Task: estimate the DFT (r2SCAN) result for rhombohedral Zn2Rh7Ba3 in R-3m.
Answer: lightness (L*) 80, CIELAB red-green coordinate a* 1, b* value 4 and chroma (C*ab) 4

Q: What does DFT (r2SCAN) give for tetragonal AlAuZr2 in I4/mmm?
A: The ε′(633 nm) is -0.52 and the imaginary part of the dielectric function at 633 nm is 12.

Task: estimate the DFT (r2SCAN) result for ZrCo2Pd in P4/mmm.
Answer: shortest Co–Co bond length 2.70 angstrom and nearest-neighbour Zr–Pd distance 2.70 angstrom

Q: What does r2SCAN + SOC give for orthorhombic Fe11CrY in Imm2?
A: The orbital moment μL of Cr for spins parallel to the a axis is -0.023 Bohr magnetons.